DFT results

We ran r2SCAN+rVV10 on BaSrNI (space group R-3m) and found that its density of states effective mass for electrons is 1.3 m_e, its electron effective density of states (Nc) at 300 K is 3.8e+19 cm⁻³, its energy separation to the next conduction band is 0.25 eV, its hole effective mass is 5.8 m_e, its m_h* (DOS) is 9.8 m_e and its effective density of states for holes at T = 300 K is 7.7e+20 cm⁻³.
When C10H8N2O2S (space group P-1) is calculated with r2SCAN+rVV10, the density of states effective mass for electrons is 8.2 m_e, the electron effective density of states (Nc) at 300 K is 5.9e+20 cm⁻³, the energy separation to the next conduction band is 0.00 eV, the hole effective mass is 7.0 m_e, the m_h* (DOS) is 5.9 m_e and the effective density of states for holes at T = 300 K is 3.6e+20 cm⁻³.